Computed values

| crystal | symmetry | theory | hole–LO-phonon Fröhlich coupling αh | average energy of the polar longitudinal-optic modes [meV] |
|---|---|---|---|---|
| Ge3F8 | P2_1/c | r²SCAN+rVV10 and r²SCAN | 9.37 | 44 |